Simulation summary

| crystal | space group | method | result |
|---|---|---|---|
| Sn2TeSe2S4 | C2 | DFT (LDA) | volume of the conventional unit cell 419.6 Å³; number of atoms in the cell 18 |
| K2S (potassium sulfide) | Fm-3m | r2SCAN+D3(BJ) | volume of the conventional unit cell 392.2 Å³; number of atoms in the cell 12 |
| intermetallic Ir2CuAl | P4/mmm | DFT-r2SCAN | volume of the conventional unit cell (4 atoms) 52.45 Å³ |
| monoclinic Cu2GeS3 | Cc | DFT-HSE06 | volume of the conventional unit cell 447.4 Å³; number of atoms in the cell 24; volume per atom 18.64 Å³ |
| YIn2N3 (yttrium indium nitride) | P63/mcm | DFT-r2SCAN | volume of the conventional unit cell (12 atoms) 201.1 Å³; volume per atom 16.76 Å³ |
| Y2GaVO7 (yttrium gallium vanadium oxide) | Cm | DFT-PBEsol | volume of the conventional unit cell 313.4 Å³; number of atoms in the cell 22 |
| NbTiO4 (niobium titanium oxide) | Pc | MACE-MPA-0 (machine-learned potential) | volume of the conventional unit cell (Z = 2) 123.9 Å³; volume per atom 10.32 Å³ |
| Ag2SiSe3 | P21/c | DFT-HSE06 | volume of the conventional unit cell (Z = 4) 598.6 Å³ |
| Zr3Se2S4 | P-1 | PBE+D3(BJ) | volume of the conventional unit cell (Z = 1) 203.7 Å³ |
| Pd | Fm-3m | EAM (force field) | volume of the conventional unit cell 58.88 Å³; number of atoms in the cell 4 |
| C2H6O6 | P21/c | r2SCAN+D3(BJ) | volume of the conventional unit cell 224.1 Å³; number of atoms in the cell 28; volume per atom 8.002 Å³ |
| GeS | P213 | DFT (LDA) | volume of the conventional unit cell (8 atoms) 151.1 Å³ |
| Hf3GeO8 | Pmmm | DFT-r2SCAN | volume of the conventional unit cell 140.6 Å³; number of atoms in the cell 12 |
| Nd2MgPtO6 (neodymium magnesium platinum oxide) | P21/c | DFT-r2SCAN | volume of the conventional unit cell 243.8 Å³; number of atoms in the cell 20 |
| YCu3B2 (yttrium copper boride) | P6/mmm | SevenNet-0 (machine-learned potential) | volume of the conventional unit cell (Z = 1) 74.08 Å³; volume per atom 12.35 Å³ |
| GaIn3Te2Se2 | C2 | DFT-PBEsol | volume of the conventional unit cell 443.9 Å³; number of formula units Z 2 |